Task: estimate the optB88-vdW result for AsGaSe2Te (No. 8).
Answer: conventional cell volume 515.7 Å³, number of atoms in the cell 20 and volume per atom 25.79 Å³